DFT results

## Ca2LaUO6 [Pc]
r2SCAN+U results
magnetisation: 0.078 T

## Mg2Cd3ZnS6 [P-4m2]
PET-MAD-S 1.6 (machine-learned potential) results
lowest optical phonon at the zone centre (negative if imaginary): 41.89 cm⁻¹
mean lattice thermal conductivity at 300 K: 9.607 W/(m K)
lattice thermal conductivity across the c axis at 300 K: 10.40 W/(m K)
lattice thermal conductivity along the c axis at 300 K: 8.013 W/(m K)
mean lattice thermal conductivity at 300 K with a single isotope of each element: 9.954 W/(m K)

## NH4NiWSe4 [P1]
r2SCAN+rVV10 results
distance to the next valence band of its spin: 0.32 eV

## TaRh₄ [I4/m, No. 87]
r2SCAN results
energy of formation: -0.40 eV per atom

## BaPtV₂O₈ [P3̄, No. 147]
r2SCAN results
isochoric specific heat at 298 K: 0.388 J/(g K)

## Mn₄SnH₂Si₄B₂O₁₈ [P1̄, No. 2]
HSE06 results
calculated least direct gap: 4.63 eV
calculated band gap with spin-orbit coupling: 4.54 eV

## MgMn₂AlGe₂ [P4mm, No. 99]
r2SCAN results
shear modulus: 41.7 GPa
Young's modulus: 105 GPa
Poisson ratio: 0.26
density: 5.09 g/cm³
hydrostatic bulk modulus: 71.8 GPa
universal anisotropy index: 0.15

## Li₈N₂Te [I4₁md, No. 109]
r2SCAN results
remark: signs depend on the cell's orientation
piezoelectric strain coefficient (d15): 11.5 pC/N
piezoelectric strain coefficient (d31): 0.9 pC/N
piezoelectric strain coefficient (d33): 0.1 pC/N

## CaZr₂Zn₃ [P4/mmm, No. 123]
r2SCAN results
interband ε2 (3 eV): 12
interband ε2 (5 eV): 6.1

## YbBO₂(OH) [P2₁/c, No. 14]
r2SCAN results
electrons per atom (filled shells, Yb 5d): 0.8
band centre from the Fermi level (filled shells, Yb 5d): -7.96 eV
electrons per atom (filled shells, Yb 4f): 13.9
electrons per atom (filled shells, H 1s): 0.1
band centre from the Fermi level (filled shells, H 1s): -9.28 eV

## SrCuS2 [Cmcm]
r2SCAN results
bulk modulus: 52 GPa

## 2H-BaNiO3 [P63/mmc], +2% biaxial strain in the (0001) plane
PBEsol results
mean in-plane stress, positive in tension: 4.019 GPa

## TaMn₂B₄ [Immm, No. 71]
r2SCAN results
site moments (Mn): 2.35 μB

## Mg₂Pd₅SnSi₂ [P4/mbm, No. 127]
r2SCAN results
volume: 16.3 Å³ per atom

## Pt₂BiSe₃ [R3̄m, No. 166], substitutional Pb impurity at the Bi site (Pb_Bi), 1 in 4
SevenNet-l3i5 (machine-learned potential) results
remark: doubtful: it includes the strain energy of another functional's geometry
substitution energy: -0.40 eV

## Y(CO3)(OH) [P212121]
r2SCAN results
electron density of states mass: 7.9 m_e
effective density of conduction states at 300 K: 5.6e+20 per cm³
distance to the next conduction band: 0.00 eV
hole mass: 3.2 m_e
hole density of states mass: 4.6 m_e
effective density of valence states at 300 K: 2.5e+20 per cm³